First-principles data

According to r2SCAN+U, FeMg<sub>2</sub>O<sub>6</sub>Pt (space group R3) (remark: may be too low, without LO-TO splitting) has a largest phonon frequency in the Brillouin zone of 672 cm^-1.